Hf4GaC2Te (P-6m2) by DFT-r2SCAN → interband ε2 (0.5 eV) 48, interband ε2 (0.75 eV) 44, interband ε2 (1 eV) 32, interband ε2 (1.25 eV) 24, interband ε2 (1.5 eV) 20, interband ε2 (2 eV) 15
Ca2Rh2AsP (Pmc21) by DFT-r2SCAN → interband ε2 (3 eV) 10, interband ε2 (5 eV) 5.6
Y6AsP2Se3 (C2/m) by DFT-r2SCAN → interband ε2 (0.5 eV) 14, interband ε2 (0.75 eV) 3.5, interband ε2 (1 eV) 5.6, interband ε2 (1.25 eV) 5.1, interband ε2 (1.5 eV) 2.4, interband ε2 (2 eV) 1.3
CaYTeSe (R3m) by r²SCAN+rVV10 → interband ε2 (0.5 eV) 9.5, interband ε2 (0.75 eV) 2.8, interband ε2 (1 eV) 1.4, interband ε2 (1.25 eV) 8.5, interband ε2 (1.5 eV) 3.5, interband ε2 (2 eV) 1.8
La4SnPSe2 (P2/m) by r²SCAN+rVV10 → interband ε2 (3 eV) 7.8, interband ε2 (5 eV) 7.6
Ta2Nb5Ni6 (R-3m) by DFT-r2SCAN → interband ε2 (3 eV) 19, interband ε2 (5 eV) 11
ordered YMg0.2Zn0.8 (P4/mmm) by DFT-r2SCAN → interband ε2 (3 eV) 11, interband ε2 (5 eV) 4.8
Ca2Au3Sb (Pmm2) by DFT-r2SCAN → interband ε2 (3 eV) 11, interband ε2 (5 eV) 5.9
YAu4In (Cmmm) by DFT-r2SCAN → interband ε2 (0.5 eV) 47, interband ε2 (0.75 eV) 47, interband ε2 (1 eV) 44, interband ε2 (1.25 eV) 34, interband ε2 (1.5 eV) 27, interband ε2 (2 eV) 20
YMgPt2Ga4 (Amm2) by DFT-r2SCAN → interband ε2 (0.5 eV) 56, interband ε2 (0.75 eV) 41, interband ε2 (1 eV) 36, interband ε2 (1.25 eV) 28, interband ε2 (1.5 eV) 22, interband ε2 (2 eV) 20
Pd5Zn2P (Pbam) by DFT-r2SCAN → interband ε2 (3 eV) 11, interband ε2 (5 eV) 6.8
Zr3Zn4Se (I4/mcm) by DFT-r2SCAN → interband ε2 (0.5 eV) 44, interband ε2 (0.75 eV) 31, interband ε2 (1 eV) 32, interband ε2 (1.25 eV) 35, interband ε2 (1.5 eV) 31, interband ε2 (2 eV) 21
ScHfCo2Al4 (Amm2) by DFT-r2SCAN → interband ε2 (3 eV) 11, interband ε2 (5 eV) 9.4
ZrZn2Ge2 (Cmcm) by DFT-r2SCAN → interband ε2 (3 eV) 21, interband ε2 (5 eV) 10
LiRhPdIn (F-43m) by DFT-r2SCAN → interband ε2 (0.5 eV) 17, interband ε2 (0.75 eV) 21, interband ε2 (1 eV) 27, interband ε2 (1.25 eV) 28, interband ε2 (1.5 eV) 24, interband ε2 (2 eV) 19
Y2CuSn6 (Cmmm) by DFT-r2SCAN → interband ε2 (3 eV) 15, interband ε2 (5 eV) 6.8
Ba5PbI4 (I4/m) by r²SCAN+rVV10 → interband ε2 (3 eV) 3.2, interband ε2 (5 eV) 2.1
Ti4CoNiP2 (Pm) by DFT-r2SCAN → interband ε2 (0.5 eV) 60, interband ε2 (0.75 eV) 50, interband ε2 (1 eV) 38, interband ε2 (1.25 eV) 26, interband ε2 (1.5 eV) 24, interband ε2 (2 eV) 19
Ca3Au2Ga9 (Immm) by DFT-r2SCAN → interband ε2 (0.5 eV) 53, interband ε2 (0.75 eV) 48, interband ε2 (1 eV) 49, interband ε2 (1.25 eV) 45, interband ε2 (1.5 eV) 36, interband ε2 (2 eV) 30
TiVIr6 (P4/mmm) by DFT-r2SCAN → interband ε2 (3 eV) 35, interband ε2 (5 eV) 9.8
Ca3Au9Al2 (Immm) by DFT-r2SCAN → interband ε2 (0.5 eV) 95, interband ε2 (0.75 eV) 66, interband ε2 (1 eV) 42, interband ε2 (1.25 eV) 28, interband ε2 (1.5 eV) 19, interband ε2 (2 eV) 14
BaCaPd8B2 (P6/mmm) by DFT-r2SCAN → interband ε2 (0.5 eV) 64, interband ε2 (0.75 eV) 48, interband ε2 (1 eV) 31, interband ε2 (1.25 eV) 22, interband ε2 (1.5 eV) 22, interband ε2 (2 eV) 17
Nb2Ru3Sn (Cmmm) by DFT-r2SCAN → interband ε2 (3 eV) 26, interband ε2 (5 eV) 14
YInGa2 (P4/mmm) by DFT-r2SCAN → interband ε2 (3 eV) 13, interband ε2 (5 eV) 6.9
YRh3Sn2 (P6mm) by DFT-r2SCAN → interband ε2 (0.5 eV) 29, interband ε2 (0.75 eV) 24, interband ε2 (1 eV) 46, interband ε2 (1.25 eV) 30, interband ε2 (1.5 eV) 22, interband ε2 (2 eV) 13
Ca8PtZn2 (C2/m) by DFT-r2SCAN → interband ε2 (3 eV) 4.5, interband ε2 (5 eV) 3.2
YZr2Ru3 (P4/mmm) by DFT-r2SCAN → interband ε2 (3 eV) 18, interband ε2 (5 eV) 12
Sc2MoRh9 (P4/mmm) by DFT-r2SCAN → interband ε2 (3 eV) 26, interband ε2 (5 eV) 8.2
Sr2CaPd3As4 (P-4m2) by DFT-r2SCAN → interband ε2 (0.5 eV) 38, interband ε2 (0.75 eV) 36, interband ε2 (1 eV) 25, interband ε2 (1.25 eV) 20, interband ε2 (1.5 eV) 9.3, interband ε2 (2 eV) 5.7
Eu3In2P4 (Pnnm) by r²SCAN+rVV10 → interband ε2 (0.5 eV) 10, interband ε2 (0.75 eV) 12, interband ε2 (1 eV) 9.9, interband ε2 (1.25 eV) 6.7, interband ε2 (1.5 eV) 4.8, interband ε2 (2 eV) 4.1
Mg2Ir2Zn3 (C2/m) by DFT-r2SCAN → interband ε2 (3 eV) 9.8, interband ε2 (5 eV) 6.8
NdPtIn (P-62m) by DFT-r2SCAN → interband ε2 (3 eV) 13, interband ε2 (5 eV) 8.1